DFT results

We ran r2SCAN with HSE06 band edges on Se-site N in MgSSeZn (space group R3m) (remark: further charges may be stable) and found that its acceptor level (-1/0) above Ev is 0.40 eV and its acceptor level (-1/0) below Ec is 2.62 eV.
When MgO₂₀P₄V₄ (space group P1̄) is calculated with r2SCAN+U, the energy above the convex hull is 64 meV per atom and the mass density is 3.43 g/cc.
When W4B (space group Imm2) is calculated with r²SCAN, the magnetic moment per atom is 0.0 Bohr magnetons per atom.
We ran r²SCAN on HfO₈P₂Sr (space group C2/m) and found that its mean Sr Bader volume is 18.1 Å^3, its mean Hf Bader volume is 9.9 Å^3, its mean P Bader volume is 2.8 Å^3 and its mean O Bader volume is 16.3 Å^3.
When Ta₁₅Ti (space group Pm3̄m) is calculated with GGA-PBEsol, the DOS near EF (about ±0.4 eV) is 1.362 states/eV per atom, the Voigt–Reuss–Hill shear modulus is 60.69 GPa, the VRH Young's modulus is 165.4 GPa, the elastic tensor component C11 is 263.0 GPa, the elastic tensor component C12 is 168.6 GPa and the elastic tensor component C44 is 71.85 GPa.
We ran MS-PBEl on Ca2SSe (space group R-3m) (+1.5% uniaxial strain along [0001]) and found that its volume is 26 Å³/atom.
When Be₂Cd₂SSe₃ (space group Amm2) is calculated with GGA-PBEsol, the compression modulus is 66 GPa.
When mobile holes (h⁺) in Bi₂Se₆Sn₃ (space group R3̄m) is calculated with r2SCAN with spin–orbit coupling (remark: The undoped crystal's own electrons and holes change the coefficient by 10 μV/K or more up to 10¹⁹ per cm³ at 300 K, up to 10²⁰ at 600 K and up to 10²⁰ at 900 K, and the second set's often at heavier doping and lower temperature too. Those values hang on the overlap, and on giving electrons and holes the same relaxation time. r2SCAN can close a real gap. HSE06 gives these bands a gap of 0.06 eV), the Seebeck coefficient at 300 K and a carrier concentration of 1e+18 cm⁻³ is 110 μV/K, the Seebeck coefficient at 300 K and a carrier concentration of 1e+19 cm⁻³ is 135 μV/K, the Seebeck coefficient at 300 K and a carrier concentration of 1e+20 cm⁻³ is 137 μV/K and the Seebeck coefficient at 300 K and a carrier concentration of 1e+21 cm⁻³ is 31 μV/K.
When Au₂CuNiSn₂ (space group Immm) (at 16 GPa) is calculated with PET-OMat-S (machine-learned potential), the lowest optical-branch frequency at the BZ center (negative for an imaginary mode) is 62.50 cm-1.
We ran r2SCAN+rVV10 on KPPdS₄ (space group P4₂/mnm) and found that its principal component of the electric field gradient at the potassium site is -0.56 ×10²¹ V/m², its quadrupole asymmetry parameter for potassium is 0.00, its magnitude of the K quadrupole coupling constant is 0.823 MHz, its highest K NQR frequency is 0.412 MHz, its principal component of the electric field gradient at the phosphorus site is -1.10 ×10²¹ V/m² and its quadrupole asymmetry parameter for phosphorus is 0.79.
When RhSi₂YZn (space group I4̄m2) is calculated with r²SCAN, the mean imaginary part of the interband dielectric function from 800 to 2500 nm is 30.
When B₂GeNiO₆ (space group R3̄) is calculated with r2SCAN+U, the specific heat capacity at constant volume cV (T = 298 K) is 0.595 J/(g K).
We ran HSE06+D3 on NaSbTe₂ (space group R3̄m) and found that its low-frequency dielectric constant is 64.
When MgO₂Zn (space group C2/m) (+1.5% biaxial strain in the (001) plane) is calculated with r²SCAN, the theoretical band gap is 2.6 eV. Experimentally, Mg0.5Zn0.5O (alloy) has a band gap of 4.5 eV (film).
When glassy hafnium silicon tantalum lanthanum oxide (Hf₀.₅₉Si₀.₂₃Ta₀.₁₁La₀.₀₇O₂.₀₂) is calculated with r2SCAN+rVV10 (remark: a learned potential made the glass), the ρ is 7.373 g/cc, the E-modulus is 118.300 GPa, the avg. CN of cations is 5.855, the bond length averaged over all bonds is 2.054 angstrom and the energy of formation is -3.464 eV/atom.
We ran r²SCAN on antisite O on the N sublattice adjacent to antisite O on the N sublattice in sinoite (N₂OSi₂) and found that its E_bind for O_N (q = +1) + O_N (q = +1) -> (O_N-O_N) (q = +2) (isolated defects minus complex) is -0.86 eV and its E_bind for O_N (q = -1) + O_N (q = -1) -> (O_N-O_N) (q = -2) (isolated defects minus complex) is 0.57 eV.
When IrO₃V (space group Pm) is calculated with r2SCAN+U, the enthalpy of formation is -1.7 eV/atom.
When GeIn₅La₂ (space group Pbam) is calculated with r²SCAN, the Drude plasma frequency is 4.48 eV, the RMS Fermi velocity is 6.85 ×10⁵ m/s, the ρλ is 18.2 ×10⁻¹⁶ Ω m², the ħω_p,min is 4.41 eV, the ħω_p (max) is 4.54 eV and the product of bulk resistivity and mean free path (ρ0λ) along the optimal axis is 17.9 ×10⁻¹⁶ Ω m².
When amorphous Ge33Te35Se32 is calculated with r2SCAN+rVV10 (remark: a learned potential made the glass), the electronic dielectric constant εel is 10.7 and the static dielectric constant ε0 is 16.6.
When MnO₃Si clinopyroxene is calculated with r2SCAN+U, the elastic tensor component C33 is 119 GPa, the elastic tensor component C44 is 56.7 GPa and the elastic tensor component C66 is 55.7 GPa.
When GaInMg₂Sr (space group I4mm) is calculated with r²SCAN, the CIELAB lightness L* is 83, the CIELAB a* is -2, the yellowness (b*) is 18 and the metric chroma C*ab is 18.
When As₄MoNb (space group P2/m) (1 + 1 superlattice) is calculated with GGA-PBEsol, the volume is 17 Å³/atom.
We ran r2SCAN+rVV10 on InGaAlSb3 (space group Imm2) (remark: without LO-TO splitting) and found that its ω_max(Γ) is 324 cm-1.
When BIrPt (space group P2₁/m) is calculated with r²SCAN, the C_abs/V of a small sphere in water (400–700 nm) is 20 μm²/μm³ and the C_abs/V of a small sphere in water (700–1350 nm) is 4.0 μm²/μm³.